Q: What does r2SCAN meta-GGA give for trigonal SnBaTeO6 (P312, No. 149)?
A: The most intense Raman peak is 682 cm⁻¹, the strongest Raman peak area as % of total spectral area is 58, the absolute Raman scattering efficiency of the strongest line is 180 ×10⁻⁹ per cm per sr, the summed Raman efficiency ΣS_i (all peaks) is 310 ×10⁻⁹ per cm per sr and the average electronic contribution to the dielectric constant is 3.23.

Q: What does r2SCAN meta-GGA give for zircon-type VLuO4?
A: The most intense Raman peak is 922 cm⁻¹, the strongest Raman peak area as % of total spectral area is 39, the absolute Raman scattering efficiency of the strongest line is 520 ×10⁻⁹ per cm per sr, the summed Raman efficiency ΣS_i (all peaks) is 1300 ×10⁻⁹ per cm per sr and the average electronic contribution to the dielectric constant is 4.14.

Q: What does r2SCAN+rVV10 and r2SCAN give for tetragonal GaCd2CuTe4 (I-42m, No. 121)?
A: The most intense Raman peak is 129 cm⁻¹, the strongest Raman peak area as % of total spectral area is 72, the absolute Raman scattering efficiency of the strongest line is 15000 ×10⁻⁹ per cm per sr, the summed Raman efficiency ΣS_i (all peaks) is 20000 ×10⁻⁹ per cm per sr and the average electronic contribution to the dielectric constant is 9.47.

Q: What does r2SCAN+rVV10 and r2SCAN give for rhombohedral LaCaPTe (R3m, No. 160)?
A: The most intense Raman peak is 239 cm⁻¹, the strongest Raman peak area as % of total spectral area is 42, the absolute Raman scattering efficiency of the strongest line is 960 ×10⁻⁹ per cm per sr, the summed Raman efficiency ΣS_i (all peaks) is 2300 ×10⁻⁹ per cm per sr and the average electronic contribution to the dielectric constant is 8.33.

Measurements on Ta2Bi2SrO9 (Cmc21) find an electronic permittivity of 5.3.
Task: estimate the r2SCAN meta-GGA result for Aurivillius-phase Ta2Bi2SrO9 (Cmc21, No. 36).
Answer: most intense Raman peak 188 cm⁻¹, strongest Raman peak area as % of total spectral area 7, absolute Raman scattering efficiency of the strongest line 130 ×10⁻⁹ per cm per sr, summed Raman efficiency ΣS_i (all peaks) 1800 ×10⁻⁹ per cm per sr and average electronic contribution to the dielectric constant 5.18

Task: estimate the r2SCAN meta-GGA result for monoclinic HfYF7 (P21, No. 4).
Answer: most intense Raman peak 647 cm⁻¹, strongest Raman peak area as % of total spectral area 23, absolute Raman scattering efficiency of the strongest line 9.5 ×10⁻⁹ per cm per sr, summed Raman efficiency ΣS_i (all peaks) 40 ×10⁻⁹ per cm per sr and average electronic contribution to the dielectric constant 2.19

Task: estimate the r2SCAN meta-GGA result for triclinic Zr7O11N2 (P1, No. 1).
Answer: most intense Raman peak 106 cm⁻¹, strongest Raman peak area as % of total spectral area 5, absolute Raman scattering efficiency of the strongest line 63 ×10⁻⁹ per cm per sr, summed Raman efficiency ΣS_i (all peaks) 1400 ×10⁻⁹ per cm per sr and average electronic contribution to the dielectric constant 5.54

Q: What does r2SCAN meta-GGA give for tetragonal WSc2O6 (P42/mnm, No. 136)?
A: The most intense Raman peak is 844 cm⁻¹, the strongest Raman peak area as % of total spectral area is 28, the absolute Raman scattering efficiency of the strongest line is 320 ×10⁻⁹ per cm per sr, the summed Raman efficiency ΣS_i (all peaks) is 1200 ×10⁻⁹ per cm per sr and the average electronic contribution to the dielectric constant is 5.07.